Compound & Space group & Method & Result \\
\hline
monoclinic CdSbS$_{2}$Br & C2/m & r²SCAN & electron Frohlich coupling 1.98; electron polaron binding 45 meV; electron polaron mass 0.68 m_e; hole Frohlich coupling 3.38; hole polaron binding 78 meV \\
orthorhombic AuYSrSi$_{3}$ & Fmmm & r²SCAN & absorption of a small sphere in water (400 to 700 nm) 13 μm²/μm³; absorption of a small sphere in water (700 to 1350 nm) 5.8 μm²/μm³ \\
tetragonal Al$_{4}$RhCaSi$_{2}$ & P4/mmm & PET-OMat-S (machine-learned potential) & lowest optical phonon at the zone centre (negative if imaginary) 106.5 cm⁻¹ \\
CdAl2GeAs4 & I-4 & r²SCAN+rVV10 & shear modulus 37 GPa; Young's modulus 96 GPa \\